DFT results

## V2Mo3Te10 (space group C2/m, no. 12)
vdW-DF-cx results
unit cell volume: 727.2 Å³
number of formula units Z: 2
volume per atom: 24.24 Å³

## rhombohedral antimony telluride (space group R-3m, no. 166)
PBE+D3(BJ) results
volume of the unit cell (hexagonal axes, Z = 3): 471.8 Å³
volume per atom: 31.45 Å³

## C18H20O (space group P-1, no. 2)
r²SCAN+rVV10 results
conventional cell volume (78 atoms): 668.5 Å³

## titanium monosilicide (TiSi) (space group Fm-3m, no. 225)
PBE results
unit-cell volume (Z = 4): 132.2 Å³